First-principles data

LiNbRhTl in F-43m by DFT-r2SCAN => magnetic moment 0.00 μB/formula unit
CdIn$_3$GeN$_5$ in C222$_1$ by DFT-r2SCAN => magnetic moment per formula unit 0.00 μB
Na7AgPd4Te7Se in Cm by r2SCAN+rVV10 => net magnetic moment per f.u. 0.00 μB
Gd$_3$FeGaS$_7$ in P6$_3$ by PBE+U => magnetic moment per formula unit 0.00 μB
Y$_3$Co$_7$Pt$_2$ in R-3m by DFT-r2SCAN (remark: another spin order may be lower) => magnetic moment per formula unit 9.87 μB
Fe$_6$Rh$_5$Pd in Immm by DFT-r2SCAN => net moment 25.6 μB/formula unit
NaP3 in C2221 by DFT-r2SCAN => net magnetic moment 0.00 μB/formula unit
LiAlTiO$_4$ in Imma by DFT-r2SCAN => total magnetic moment 0.00 μB per formula unit
PbGaO$_2$ in R-3m by DFT-r2SCAN => magnetic moment per formula unit 0.00 μB
Bi$_2$Te in P-3m1 by r2SCAN+rVV10 => net moment 0.00 μB/formula unit
CuNi$_3$O$_4$ in C2/m by DFT-r2SCAN => magnetic moment per formula unit 0.00 μB
Ba$_2$Bi$_2$O$_5$ in P2$_1$/c by r2SCAN+rVV10 => magnetic moment 0.00 μB per formula unit